Computed values

| Compound | Symmetry | Method | Result |
|---|---|---|---|
| MgO | F-43m | PET-OMAD-S (machine-learned potential) | conventional cell volume 96.08 Å³; number of atoms in the cell 8; volume per atom 12.01 Å³ |
| Mg2CdZn2S5 | P21 | r2SCAN meta-GGA | conventional cell volume 437.8 Å³; number of formula units Z 2 |
| B20 PtAl | P213 | HSEsol | conventional cell volume 113.6 Å³; number of formula units Z 4 |
| Sc4O3Se2S | C2 | MACE-MPA-0 (machine-learned potential) | conventional cell volume (20 atoms) 339.2 Å³; volume per atom 16.96 Å³ |